Compound	Symmetry	Theory	Remark	Result
Fe2Pt3Mn2	C2/m	MACE-MPA-0 (machine-learned potential)	not the ground state	lowest optical phonon at the zone centre (negative if imaginary) 55.77 cm⁻¹
HfZrRuCo	F-43m	HSE	-	energy of formation -0.72 eV/atom
CsHoMnCl6	P312	r²SCAN+U+rVV10	-	electron density of states mass 8.3 m_e; effective density of conduction states at 300 K 6.1e+20 per cm³; distance to the next conduction band of its spin 0.00 eV; distance to the conduction bottom of the other spin 0.08 eV; hole mass 12 m_e; hole density of states mass 9.6 m_e
SiTe2(0001) (P-3m1)/In2Ge2O7(110) (C2/m) interface, fit 3	-	r²SCAN+rVV10 with HSE06 band edges	this method failed a lab check: a barrier's change between two metals on one substrate	electron barrier 0.492 eV; hole barrier 3.39 eV